Q: What does r2SCAN with HSE06 band edges give for Si on V's site in BaZn3V2O8(OH)2 [R-3m] (remark: By its imaginary polar vibration the perfect crystal would distort at 0 K, and these numbers are for the undistorted form)?
A: The zero phonon line (electron capture at charge 0) is 3.45 eV, the relaxation energy (electron capture at charge 0) is 1.26 eV, the mean phonon energy (electron capture at charge 0) is 109 meV, the classical barrier to nonradiative capture (electron capture at charge 0) is 0.95 eV, the emission peak if radiative (electron capture at charge 0) is 2.19 eV and the emission width at 300 K (electron capture at charge 0) is 0.89 eV.

Q: What does r2SCAN with HSE06 band edges give for a fluorine-for-oxygen substitution (FO) in corundum-type Mg$_4$Nb$_2$O$_9$ (Wyckoff position 6f (0.29, 0, 0.25)) (remark: further charges may be stable)?
A: The zero phonon line (hole capture at charge 0) is 4.28 eV, the relaxation energy (hole capture at charge 0) is 1.00 eV, the mean phonon energy (hole capture at charge 0) is 81 meV, the lower bound on the Huang Rhys factor (hole capture at charge 0) is 12.4, the classical barrier to nonradiative capture (hole capture at charge 0) is 2.69 eV and the emission peak if radiative (hole capture at charge 0) is 3.28 eV.

Q: What does r2SCAN with HSE06 band edges give for a vacant gallium site (VGa) in monoclinic Ca$_3$Ga$_2$N$_4$ [#15] (remark: further charges may be stable)?
A: The zero phonon line (electron capture at charge -2) is 2.10 eV, the relaxation energy (electron capture at charge -2) is 0.65 eV, the mean phonon energy (electron capture at charge -2) is 47 meV, the lower bound on the Huang Rhys factor (electron capture at charge -2) is 13.7, the classical barrier to nonradiative capture (electron capture at charge -2) is 0.82 eV and the emission peak if radiative (electron capture at charge -2) is 1.46 eV.

Task: estimate the r2SCAN with HSE06 band edges result for a nitrogen-for-oxygen substitution (NO) in monoclinic AlNbO$_4$ (crystallographic site 4i, (x, y, z) = (0.27, 0, 0.17)).
Answer: zero phonon line (electron capture at charge 0) 3.07 eV, relaxation energy (electron capture at charge 0) 1.27 eV, mean phonon energy (electron capture at charge 0) 69 meV, lower bound on the Huang Rhys factor (electron capture at charge 0) 18.5 and emission peak if radiative (electron capture at charge 0) 1.79 eV